chalcopyrite MgSiN2 | r²SCAN | volume of the conventional unit cell: 168.6 Å³ | number of atoms in the cell: 16
monoclinic AgCNS | r²SCAN | volume of the conventional unit cell (Z = 8): 570.2 Å³
Hf2TiTe6 [C2/m] | r2SCAN+rVV10 | volume of the conventional unit cell: 534.7 Å³ | number of atoms in the cell: 18
Ga3BN2P2 [Pm] | N12 | volume of the conventional unit cell (8 atoms): 106.3 Å³ | volume per atom: 13.29 Å³